Calculated properties

crystal & space group & case & method & remark & m$_e$* [m_0] \\
\hline
monoclinic Rb$_3$PmSm$_2$S$_6$ & #12 & - & r²SCAN+rVV10 & - & 0.55 \\
triclinic C$_4$H$_{10}$N$_4$O$_2$ & #2 & P = 4 GPa & TASK & doubtful & 2.58 \\
monoclinic Sb$_2$SeTe$_2$ & #10 & - & r²SCAN+D3(BJ) & - & 0.22 \\
CuIrSnS4 & Imma & - & SOGGA & - & 0.42 \\
tetragonal NaBiCu$_2$F$_8$ & #97 & - & r²SCAN & - & 26.00 \\
rhombohedral thallium hexafluoroantimonate & #148 & - & MS-B86bl & - & 1.10 \\
triclinic C$_{11}$H$_9$Cl$_2$N$_3$O$_4$ & #2 & - & r²SCAN+rVV10 & - & 2.60 \\
CuGa2AsTe2 & I-4m2 & - & r²SCAN & - & 0.04 \\
SrPbS2O8 & P-3m1 & - & LMBJ & doubtful & 2.24 \\
trigonal InScAl$_6$N$_8$ & #156 & - & WC & - & 0.46 \\
rhombohedral Cs$_2$InPu$_3$O$_{12}$ & #166 & - & r²SCAN & - & 2.70 \\
orthorhombic BaScAgS$_2$Se & #63 & - & r²SCAN+D3(BJ)-ATM+SOC & - & 0.95 \\
double perovskite calcium orthotellurate & - & - & r²SCAN & - & 0.62 \\
tetragonal SrMg$_2$Sn$_2$O$_7$ & #139 & - & r²SCAN & - & 0.33 \\
orthorhombic ordered MgSb$_{0.5}$P$_{1.5}$ & #36 & - & r²SCAN & - & 0.42 \\
orthorhombic potassium chlorite & #63 & - & r²SCAN & - & 1.20 \\
orthorhombic zirconium tetrafluoride & #68 & freestanding sheet, 3L & r²SCAN+D3(BJ) & - & 2.45 \\
CuAlSeTe & Cc & - & r²SCAN & - & 0.14 \\
trigonal RbLiSiF$_6$ & #149 & - & r²SCAN & - & 0.66 \\
monoclinic Cs$_3$K$_3$CoF$_8$ & #12 & - & r²SCAN+U & - & 0.67 \\
NaCdGaTe3 & Cm & - & r²SCAN & - & 0.18 \\
orthorhombic calcium chromate & #74 & - & LAK & doubtful & 2.68 \\
monoclinic Hg$_3$PI$_3$ & #6 & lattice fixed to that of Hg$_3$AsI$_3$ & GGA-PBEsol & - & 0.08 \\
CsAgBiF6 & P1 & - & r²SCAN & - & 47.00 \\